Calculated properties

potassium monouranate [I4/mmm, tetragonal], conduction electrons by r2SCAN + spin-orbit coupling (remark: The undoped crystal's own electrons and holes change the coefficient by 10 μV/K or more up to 10¹⁸ per cm³ at 900 K, and the second set's often at heavier doping and lower temperature too. Those values hang on the gap, and on giving electrons and holes the same relaxation time. r2SCAN usually makes a gap too narrow. HSE06 gives these bands a gap of 3.20 eV; The electrons are so heavy that they may hop rather than move in bands, which the calculation assumes) => thermoelectric power at 900 K and a carrier density of 1e+18 cm⁻³ -841 μV/K, thermoelectric power at 900 K and a carrier density of 1e+19 cm⁻³ -655 μV/K, thermoelectric power at 900 K and a carrier density of 1e+20 cm⁻³ -457 μV/K, thermoelectric power at 900 K and a carrier density of 1e+21 cm⁻³ -262 μV/K
TbAs [Fm-3m], electrons by r2SCAN + spin-orbit coupling (remark: The undoped crystal's own electrons and holes change the coefficient by 10 μV/K or more up to 10²⁰ per cm³ at 300 K, up to 10²¹ at 600 K and up to 10²¹ at 900 K, and the second set's often at heavier doping and lower temperature too. Those values hang on the overlap, and on giving electrons and holes the same relaxation time. r2SCAN can close a real gap. In the DFT code and without spin-orbit coupling, HSE06 gives these bands no gap) => thermoelectric power at 900 K and a carrier density of 1e+18 cm⁻³ -18 μV/K, thermoelectric power at 900 K and a carrier density of 1e+19 cm⁻³ -19 μV/K, thermoelectric power at 900 K and a carrier density of 1e+20 cm⁻³ -22 μV/K, thermoelectric power at 900 K and a carrier density of 1e+21 cm⁻³ -36 μV/K
Sn2P2S6 [Pc], electrons by r2SCAN + spin-orbit coupling => thermoelectric power at 900 K and a carrier density of 1e+18 cm⁻³ -666 μV/K, thermoelectric power at 900 K and a carrier density of 1e+19 cm⁻³ -468 μV/K, thermoelectric power at 900 K and a carrier density of 1e+20 cm⁻³ -272 μV/K, thermoelectric power at 900 K and a carrier density of 1e+21 cm⁻³ -96 μV/K
NaBr·2H2O [P21/c], holes by r2SCAN + spin-orbit coupling (remark: The holes are so heavy that they may hop rather than move in bands, which the calculation assumes) => thermoelectric power at 900 K and a carrier density of 1e+18 cm⁻³ 840 μV/K, thermoelectric power at 900 K and a carrier density of 1e+19 cm⁻³ 641 μV/K, thermoelectric power at 900 K and a carrier density of 1e+20 cm⁻³ 443 μV/K, thermoelectric power at 900 K and a carrier density of 1e+21 cm⁻³ 245 μV/K
GeAsS [Pnna], electrons by r2SCAN + spin-orbit coupling => thermoelectric power at 900 K and a carrier density of 1e+18 cm⁻³ -706 μV/K, thermoelectric power at 900 K and a carrier density of 1e+19 cm⁻³ -508 μV/K, thermoelectric power at 900 K and a carrier density of 1e+20 cm⁻³ -312 μV/K, thermoelectric power at 900 K and a carrier density of 1e+21 cm⁻³ -128 μV/K
calcium tetraborate [Pmn21, orthorhombic], conduction electrons by HSE06 + spin-orbit coupling => thermoelectric power at 900 K and a carrier density of 1e+18 cm⁻³ -726 μV/K, thermoelectric power at 900 K and a carrier density of 1e+19 cm⁻³ -528 μV/K, thermoelectric power at 900 K and a carrier density of 1e+20 cm⁻³ -332 μV/K, thermoelectric power at 900 K and a carrier density of 1e+21 cm⁻³ -152 μV/K
SrTi(AsO4)2 [C2/m], holes by HSE06 + spin-orbit coupling => thermoelectric power at 900 K and a carrier density of 1e+18 cm⁻³ 810 μV/K, thermoelectric power at 900 K and a carrier density of 1e+19 cm⁻³ 612 μV/K, thermoelectric power at 900 K and a carrier density of 1e+20 cm⁻³ 413 μV/K, thermoelectric power at 900 K and a carrier density of 1e+21 cm⁻³ 217 μV/K
Ba4Bi3SbO12 [C2/m], electrons by r2SCAN + spin-orbit coupling (remark: The undoped crystal's own electrons and holes change the coefficient by 10 μV/K or more up to 10¹⁸ per cm³ at 900 K, and the second set's often at heavier doping and lower temperature too. Those values hang on the gap, and on giving electrons and holes the same relaxation time. r2SCAN usually makes a gap too narrow. HSE06 gives these bands a gap of 1.33 eV) => thermoelectric power at 900 K and a carrier density of 1e+18 cm⁻³ -322 μV/K, thermoelectric power at 900 K and a carrier density of 1e+19 cm⁻³ -433 μV/K, thermoelectric power at 900 K and a carrier density of 1e+20 cm⁻³ -252 μV/K, thermoelectric power at 900 K and a carrier density of 1e+21 cm⁻³ -86 μV/K
rock-salt rubidium fluoride, free holes by HSE06 + spin-orbit coupling => thermoelectric power at 900 K and a carrier density of 1e+18 cm⁻³ 988 μV/K, thermoelectric power at 900 K and a carrier density of 1e+19 cm⁻³ 789 μV/K, thermoelectric power at 900 K and a carrier density of 1e+20 cm⁻³ 591 μV/K, thermoelectric power at 900 K and a carrier density of 1e+21 cm⁻³ 392 μV/K
Ba5PtSe4 [I4/mmm], electrons by r2SCAN + spin-orbit coupling => thermoelectric power at 900 K and a carrier density of 1e+18 cm⁻³ -566 μV/K, thermoelectric power at 900 K and a carrier density of 1e+19 cm⁻³ -368 μV/K, thermoelectric power at 900 K and a carrier density of 1e+20 cm⁻³ -172 μV/K
C8H8O4Zn [P-1, triclinic], conduction electrons by HSE06 + spin-orbit coupling => thermoelectric power at 900 K and a carrier density of 1e+18 cm⁻³ -655 μV/K, thermoelectric power at 900 K and a carrier density of 1e+19 cm⁻³ -456 μV/K, thermoelectric power at 900 K and a carrier density of 1e+20 cm⁻³ -259 μV/K, thermoelectric power at 900 K and a carrier density of 1e+21 cm⁻³ -67 μV/K
ScAlN2 [Pmc21], electrons by HSE06 + spin-orbit coupling => thermoelectric power at 900 K and a carrier density of 1e+18 cm⁻³ -729 μV/K, thermoelectric power at 900 K and a carrier density of 1e+19 cm⁻³ -531 μV/K, thermoelectric power at 900 K and a carrier density of 1e+20 cm⁻³ -336 μV/K, thermoelectric power at 900 K and a carrier density of 1e+21 cm⁻³ -161 μV/K
BiInTe3 [P21/m], electrons by HSE06 + spin-orbit coupling => thermoelectric power at 900 K and a carrier density of 1e+18 cm⁻³ -83 μV/K, thermoelectric power at 900 K and a carrier density of 1e+19 cm⁻³ -116 μV/K, thermoelectric power at 900 K and a carrier density of 1e+20 cm⁻³ -137 μV/K
CoTiAs [Pnma, orthorhombic], free holes by r2SCAN + spin-orbit coupling (remark: The undoped crystal's own electrons and holes change the coefficient by 10 μV/K or more up to 10²¹ per cm³ at 300 K, up to 10²¹ at 600 K and up to 10²¹ at 900 K, and the second set's often at heavier doping and lower temperature too. Those values, of which some even have their sign reversed, hang on the overlap, and on giving electrons and holes the same relaxation time. r2SCAN can close a real gap. HSE06 gives these bands no gap) => thermoelectric power at 900 K and a carrier density of 1e+18 cm⁻³ -8 μV/K, thermoelectric power at 900 K and a carrier density of 1e+19 cm⁻³ -7 μV/K, thermoelectric power at 900 K and a carrier density of 1e+20 cm⁻³ -5 μV/K, thermoelectric power at 900 K and a carrier density of 1e+21 cm⁻³ 24 μV/K
Mg2P2Se6 [R-3, rhombohedral], conduction electrons by HSE06 + spin-orbit coupling => thermoelectric power at 900 K and a carrier density of 1e+18 cm⁻³ -708 μV/K, thermoelectric power at 900 K and a carrier density of 1e+19 cm⁻³ -510 μV/K, thermoelectric power at 900 K and a carrier density of 1e+20 cm⁻³ -313 μV/K, thermoelectric power at 900 K and a carrier density of 1e+21 cm⁻³ -136 μV/K
KH3F4 [R-3c, rhombohedral], conduction electrons by r2SCAN + spin-orbit coupling => thermoelectric power at 900 K and a carrier density of 1e+18 cm⁻³ -568 μV/K, thermoelectric power at 900 K and a carrier density of 1e+19 cm⁻³ -371 μV/K, thermoelectric power at 900 K and a carrier density of 1e+20 cm⁻³ -184 μV/K
protoenstatite (magnesium metasilicate), conduction electrons by HSE06 + spin-orbit coupling => thermoelectric power at 900 K and a carrier density of 1e+18 cm⁻³ -531 μV/K, thermoelectric power at 900 K and a carrier density of 1e+19 cm⁻³ -334 μV/K, thermoelectric power at 900 K and a carrier density of 1e+20 cm⁻³ -153 μV/K
CaBi2PdO6 [R3], electrons by HSE06 + spin-orbit coupling => thermoelectric power at 900 K and a carrier density of 1e+18 cm⁻³ -722 μV/K, thermoelectric power at 900 K and a carrier density of 1e+19 cm⁻³ -524 μV/K, thermoelectric power at 900 K and a carrier density of 1e+20 cm⁻³ -327 μV/K, thermoelectric power at 900 K and a carrier density of 1e+21 cm⁻³ -141 μV/K
red copper oxide [Cmcm, orthorhombic], free holes by r2SCAN + spin-orbit coupling (remark: The undoped crystal's own electrons and holes change the coefficient by 10 μV/K or more up to 10¹⁸ per cm³ at 600 K and up to 10¹⁹ at 900 K, and the second set's often at heavier doping and lower temperature too. Those values, of which some even have their sign reversed, hang on the gap, and on giving electrons and holes the same relaxation time. r2SCAN usually makes a gap too narrow. HSE06 gives these bands a gap of 1.89 eV) => thermoelectric power at 900 K and a carrier density of 1e+18 cm⁻³ -28 μV/K, thermoelectric power at 900 K and a carrier density of 1e+19 cm⁻³ 305 μV/K, thermoelectric power at 900 K and a carrier density of 1e+20 cm⁻³ 421 μV/K, thermoelectric power at 900 K and a carrier density of 1e+21 cm⁻³ 234 μV/K
Zn2HgMg2Se5 [I-4m2, tetragonal], conduction electrons by r2SCAN + spin-orbit coupling => thermoelectric power at 900 K and a carrier density of 1e+18 cm⁻³ -407 μV/K, thermoelectric power at 900 K and a carrier density of 1e+19 cm⁻³ -217 μV/K, thermoelectric power at 900 K and a carrier density of 1e+20 cm⁻³ -74 μV/K
AgBS2 [I-42d, tetragonal], conduction electrons by r2SCAN + spin-orbit coupling => thermoelectric power at 900 K and a carrier density of 1e+18 cm⁻³ -521 μV/K, thermoelectric power at 900 K and a carrier density of 1e+19 cm⁻³ -326 μV/K, thermoelectric power at 900 K and a carrier density of 1e+20 cm⁻³ -154 μV/K
NbLa2KO6 [C2/m, monoclinic], conduction electrons by r2SCAN + spin-orbit coupling => thermoelectric power at 900 K and a carrier density of 1e+18 cm⁻³ -748 μV/K, thermoelectric power at 900 K and a carrier density of 1e+19 cm⁻³ -550 μV/K, thermoelectric power at 900 K and a carrier density of 1e+20 cm⁻³ -352 μV/K, thermoelectric power at 900 K and a carrier density of 1e+21 cm⁻³ -156 μV/K
scandium(III) selenite [P63/m, hexagonal], conduction electrons by r2SCAN + spin-orbit coupling => thermoelectric power at 900 K and a carrier density of 1e+18 cm⁻³ -681 μV/K, thermoelectric power at 900 K and a carrier density of 1e+19 cm⁻³ -483 μV/K, thermoelectric power at 900 K and a carrier density of 1e+20 cm⁻³ -287 μV/K, thermoelectric power at 900 K and a carrier density of 1e+21 cm⁻³ -108 μV/K
Nb2SbO7F [Cmmm], electrons by r2SCAN + spin-orbit coupling => thermoelectric power at 900 K and a carrier density of 1e+18 cm⁻³ -646 μV/K, thermoelectric power at 900 K and a carrier density of 1e+19 cm⁻³ -451 μV/K, thermoelectric power at 900 K and a carrier density of 1e+20 cm⁻³ -278 μV/K, thermoelectric power at 900 K and a carrier density of 1e+21 cm⁻³ -138 μV/K
delta-YPS [Pnma, orthorhombic], free holes by HSE06 + spin-orbit coupling => thermoelectric power at 900 K and a carrier density of 1e+18 cm⁻³ 780 μV/K, thermoelectric power at 900 K and a carrier density of 1e+19 cm⁻³ 582 μV/K, thermoelectric power at 900 K and a carrier density of 1e+20 cm⁻³ 383 μV/K, thermoelectric power at 900 K and a carrier density of 1e+21 cm⁻³ 183 μV/K
WMo2Te2Se4 [P3m1], electrons by HSE06 + spin-orbit coupling => thermoelectric power at 900 K and a carrier density of 1e+18 cm⁻³ -312 μV/K, thermoelectric power at 900 K and a carrier density of 1e+19 cm⁻³ -314 μV/K, thermoelectric power at 900 K and a carrier density of 1e+20 cm⁻³ -181 μV/K, thermoelectric power at 900 K and a carrier density of 1e+21 cm⁻³ -105 μV/K
Ga2Ba2SiO7 [P21, monoclinic], conduction electrons by r2SCAN + spin-orbit coupling => thermoelectric power at 900 K and a carrier density of 1e+18 cm⁻³ -525 μV/K, thermoelectric power at 900 K and a carrier density of 1e+19 cm⁻³ -329 μV/K, thermoelectric power at 900 K and a carrier density of 1e+20 cm⁻³ -149 μV/K
SiSeS [Ima2], holes by r2SCAN + spin-orbit coupling => thermoelectric power at 900 K and a carrier density of 1e+18 cm⁻³ 759 μV/K, thermoelectric power at 900 K and a carrier density of 1e+19 cm⁻³ 561 μV/K, thermoelectric power at 900 K and a carrier density of 1e+20 cm⁻³ 363 μV/K, thermoelectric power at 900 K and a carrier density of 1e+21 cm⁻³ 166 μV/K
Cd2ZnSe2S [Cmc21], holes by r2SCAN + spin-orbit coupling => thermoelectric power at 900 K and a carrier density of 1e+18 cm⁻³ 682 μV/K, thermoelectric power at 900 K and a carrier density of 1e+19 cm⁻³ 485 μV/K, thermoelectric power at 900 K and a carrier density of 1e+20 cm⁻³ 293 μV/K, thermoelectric power at 900 K and a carrier density of 1e+21 cm⁻³ 132 μV/K
Ag2BaSiTe3S [Cm, monoclinic], conduction electrons by HSE06 + spin-orbit coupling => thermoelectric power at 900 K and a carrier density of 1e+18 cm⁻³ -573 μV/K, thermoelectric power at 900 K and a carrier density of 1e+19 cm⁻³ -377 μV/K, thermoelectric power at 900 K and a carrier density of 1e+20 cm⁻³ -200 μV/K, thermoelectric power at 900 K and a carrier density of 1e+21 cm⁻³ -75 μV/K
Ba3MgTa2O9 [P-3m1], holes by HSE06 + spin-orbit coupling => thermoelectric power at 900 K and a carrier density of 1e+18 cm⁻³ 838 μV/K, thermoelectric power at 900 K and a carrier density of 1e+19 cm⁻³ 639 μV/K, thermoelectric power at 900 K and a carrier density of 1e+20 cm⁻³ 441 μV/K, thermoelectric power at 900 K and a carrier density of 1e+21 cm⁻³ 243 μV/K
Be3SrO4 [P-62c, hexagonal], conduction electrons by HSE06 + spin-orbit coupling => thermoelectric power at 900 K and a carrier density of 1e+18 cm⁻³ -546 μV/K, thermoelectric power at 900 K and a carrier density of 1e+19 cm⁻³ -350 μV/K, thermoelectric power at 900 K and a carrier density of 1e+20 cm⁻³ -166 μV/K